First-principles data

We ran PET-MAD-S 1.6 (machine-learned potential) on K3NaZn2Se4 (space group No. 8) and found that its unit-cell volume is 561.6 Å³, its number of atoms in the cell is 20 and its volume per atom is 28.08 Å³.
When MoWSi2C4 (space group P3m1) is calculated with r2SCAN+SOC, the unit cell volume is 91.83 Å³ and the number of atoms in the cell is 8.
We ran PET-OMAD-S (machine-learned potential) on AuCu5Sn4Bi2 (space group No. 8) and found that its cell volume (24 atoms) is 476.0 Å³ and its volume per atom is 19.83 Å³.
When 1T-tin(IV) selenide is calculated with PBE+D3(BJ), the cell volume (Z = 1) is 76.79 Å³.
We ran optB88-vdW on Ca2CdSnF8 (space group No. 99) and found that its cell volume V is 183.4 Å³ and its number of atoms in the cell is 12.
When Li2NiPtO4 (space group No. 10) is calculated with r2SCAN+U, the volume of the conventional unit cell (8 atoms) is 74.80 Å³.
We ran PBEsol on Bi3Sb2Se (space group C2/m) and found that its unit cell volume (Z = 2) is 359.5 Å³.
When TiMoSe4 (space group No. 12) is calculated with r2SCAN+rVV10, the unit cell volume (24 atoms) is 511.4 Å³.
We ran PBE on CaZnPH (space group No. 129) and found that its conventional cell volume (8 atoms) is 128.4 Å³.
We ran r2SCAN on CaNb6Sn6 (space group No. 191) and found that its volume of the unit cell is 282.1 Å³, its number of formula units Z is 1 and its volume per atom is 21.70 Å³.
We ran HSE06 on In5As3Se3 (space group Cm) and found that its volume of the unit cell (22 atoms) is 646.8 Å³.
When CdTiTeO6 (space group No. 149) is calculated with r2SCAN, the unit cell volume is 110.9 Å³ and the number of atoms in the cell is 9.
When WRu4Al3 (space group I4/mmm) is calculated with PBEsol, the cell volume (16 atoms) is 216.7 Å³.
When Ni3Cu13 (space group Amm2) is calculated with r2SCAN, the conventional cell volume (Z = 2) is 358.4 Å³ and the volume per atom is 11.20 Å³.
We ran r2SCAN+rVV10 on Cu2GeTe2Se (space group Cmc21) and found that its unit-cell volume (24 atoms) is 591.1 Å³.
When Hf3ZrS8 (space group No. 10) is calculated with PBE+D3(BJ), the unit-cell volume is 259.0 Å³ and the number of formula units Z is 1.